HgLi2Na [Fm-3m] was studied in r2SCAN meta-GGA, where its cell volume (16 atoms) equals 318.9 Å³.
Cu3HfO19Ta6 [P63/m] was studied in r2SCAN meta-GGA, where its unit-cell volume equals 688.5 Å³ and its number of atoms in the cell equals 58.
GeHfSiTi [P21/m] was studied in r2SCAN meta-GGA, where its cell volume equals 131.6 Å³ and its number of formula units Z equals 2.
As2Ni3P2Pr2 [P-4m2] was studied in r2SCAN meta-GGA, where its cell volume V (9 atoms) equals 154.7 Å³.